## Na2OsO5 (Cc)
DFT-r2SCAN results
m_e*: 5.30 m₀

## CdTe(001) covered by V3Sn
DFT-r2SCAN results
interfacial energy: 0.75 J/m2

## Sc2Co5InSi2 (P4/mbm)
DFT-r2SCAN results
first-neighbor distance r(Co–Si): 2.24 Å
first-neighbor distance r(Co–In): 2.67 Å
first-neighbor distance r(Sc–Si): 2.69 Å

## CuInGeS4 (I-4), evaluated at temperature T = 600 K
DFT-r2SCAN results
median mean free path of heat-carrying phonons: 49 nm
median group velocity of heat-carrying phonons: 2.3 km/s
median lifetime of heat-carrying phonons: 18 ps

## KYNb6Cl18 (R3)
r2SCAN+rVV10 results
bulk modulus B_0: 27 GPa

## ErAu (Cmcm)
DFT-r2SCAN results
bulk modulus B_0: 96 GPa

## ScNi4Al3 (R-3m)
DFT-r2SCAN results
V/N: 12.7 A^3/atom

## Ba3Eu2Si2N6 (C2/c)
DFT-r2SCAN results
mean atoms-in-molecules (AIM) charge on Ba: 1.35 e
mean atoms-in-molecules (AIM) charge on Eu: 1.42 e
mean atoms-in-molecules (AIM) charge on Si: 3.07 e
mean atoms-in-molecules (AIM) charge on N: -2.17 e

## ordered Cs0.5Li0.5MgCl3 (C2/c)
r2SCAN+rVV10 results
ΔE_hull: 126 meV/atom
cohesive energy E_c: 3.53 eV atom⁻¹
volumetric mass density: 2.18 g/cc

## HfZr12Al3 (P4/mmm)
DFT-r2SCAN results
DOS at the Fermi level (SOC included): 0.96 per eV per atom
cohesive energy with SOC: 5.44 eV atom⁻¹

## ordered Mg3Ga0.5Al0.5 (Amm2)
DFT-r2SCAN results
Re(ε) at 633 nm: -36
imaginary part of the dielectric function at 633 nm: 18

## CaPt2B2C (I4/mmm)
DFT-HSE06 results
density of states within about 0.4 eV of the Fermi energy: 0.130 states/eV per atom

## TiSe (P-6m2)
DFT-r2SCAN results
shear modulus of elasticity: 85.8 GPa
elastic modulus (E): 209 GPa
Poisson's ratio: 0.22
volumetric mass density: 6.16 g/cc
K: 121 GPa
universal elastic anisotropy index: 0.57

## CdI2-type TiCl2 (P-3m1)
r2SCAN+U+rVV10 results
m_e*: 6.10 m₀

## ordered ZrSe0.5S1.5 (C2/m)
r2SCAN+rVV10 results
Bader volume averaged over Zr sites: 12.5 Å³
Bader volume averaged over Se sites: 31.8 Å³
Bader volume averaged over S sites: 29.5 Å³

## Sc3RuPt2Ga3 (P-62m)
DFT-r2SCAN results
electric field gradient V_zz at Sc: -1.34 ×10²¹ V/m²
η_Q(Sc): 0.70
Sc quadrupolar coupling constant C_Q (absolute value): 7.13 MHz
highest ν_NQR(Sc): 1.45 MHz
electric field gradient V_zz at Ru: 10.3 ×10²¹ V/m²
η_Q(Ru): 0.00